CuPt-ordered GaAlAs2 [R3m]
functional: LDA
conventional cell volume (hexagonal axes, 12 atoms): 268.3 Å³

Sr₂LaNbO₆ [P4/mmm]
functional: GGA-PBE
conventional cell volume: 164.1 Å³
number of formula units Z: 1
volume per atom: 16.41 Å³

Cs₃KSe₂ [P4̄m2]
functional: GGA-PBEsol
conventional cell volume: 271.8 Å³
number of formula units Z: 1

NiCo₃Ag₃Cu [P4̄m2]
functional: PET-OMat-S (machine-learned potential)
conventional cell volume (Z = 1): 108.7 Å³
volume per atom: 13.59 Å³

Cs₂Pt(NO₃)₅ [P3₂21]
functional: r²SCAN
conventional cell volume (Z = 3): 1103 Å³

MnTl₁₂ [Im3̄]
functional: r²SCAN
conventional cell volume: 755.1 Å³
number of formula units Z: 2

Sb(SeO₃)F₃ [C2/m]
functional: vdW-DF-cx
conventional cell volume: 516.8 Å³
number of atoms in the cell: 32
volume per atom: 16.15 Å³

K₂CaSn₂S₄ [C2/m]
functional: r²SCAN+D3(BJ)
conventional cell volume: 532.9 Å³
number of formula units Z: 2

Y₆As₂P₃Se [C2/m]
functional: r²SCAN
conventional cell volume (Z = 2): 567.6 Å³

Gd₂Pt₈P [Amm2]
functional: r²SCAN
conventional cell volume: 396.2 Å³
number of atoms in the cell: 22

VAu₃ [I4/mmm]
functional: GGA-PBEsol
remark: not the ground state
conventional cell volume (Z = 2): 130.2 Å³

PbHCl [P6₃/mmc]
functional: PET-MAD-S 1.6 (machine-learned potential)
conventional cell volume (6 atoms): 119.2 Å³
volume per atom: 19.86 Å³

LiW₂O₆ [Immm]
functional: r²SCAN
conventional cell volume (Z = 4): 411.8 Å³

Zr₂MoPt [Fm3̄m]
functional: r²SCAN
conventional cell volume (Z = 4): 292.6 Å³

trirutile-type Al₂TeO₆
functional: HSE06
conventional cell volume: 172.3 Å³
number of formula units Z: 2
volume per atom: 9.570 Å³

NaAlVO4 [I-4]
functional: GGA-PBEsol
conventional cell volume (Z = 2): 205.0 Å³

TaNb₂W₂Mo [Amm2]
functional: r²SCAN
conventional cell volume (12 atoms): 201.1 Å³

KCdSb [P4/nmm]
functional: r²SCAN
conventional cell volume (Z = 2): 193.3 Å³
volume per atom: 32.22 Å³

ilmenite-type NaNbO3 [R-3]
functional: HSE06
conventional cell volume (hexagonal axes, 30 atoms): 386.3 Å³

In10Al2AsPSb10 [P1]
functional: GGA-PBE
conventional cell volume: 819.0 Å³
number of formula units Z: 1
volume per atom: 34.13 Å³

omega-Nb [P6/mmm]
functional: HISS
conventional cell volume: 54.92 Å³
number of atoms in the cell: 3

Cd₄S₃O [P4̄3m]
functional: PBE+D3(BJ)
conventional cell volume (8 atoms): 182.6 Å³
volume per atom: 22.82 Å³

copper chromium disulfide [R3m]
functional: r²SCAN
conventional cell volume (hexagonal axes, Z = 3): 196.0 Å³

La3YTa2Nb2O16 [C2]
functional: r²SCAN
conventional cell volume (Z = 2): 646.1 Å³

TiTa₃Si₂ [Fmm2]
functional: HSE06
conventional cell volume (Z = 4): 379.0 Å³

CrB-type YGe
functional: vdW-DF3-opt1
conventional cell volume (Z = 4): 176.6 Å³

Th₅Bi₃Sb [P6₃/mcm]
functional: r²SCAN+rVV10
conventional cell volume (18 atoms): 544.0 Å³

ordered CuAlSe₀.₅Te₁.₅ [C2]
functional: CAM-B3LYP
conventional cell volume (16 atoms): 423.3 Å³

GaAl4N5 [Imm2]
functional: GGA-PBEsol
conventional cell volume: 213.1 Å³
number of formula units Z: 2

BiO(AsO₄) [C2/c]
functional: r²SCAN+rVV10
conventional cell volume: 406.3 Å³
number of atoms in the cell: 28

ThPb [P6₃/mmc]
functional: r²SCAN
conventional cell volume (4 atoms): 141.2 Å³

BaSr2CaSe3S [Pm]
functional: r²SCAN
conventional cell volume: 243.5 Å³
number of formula units Z: 1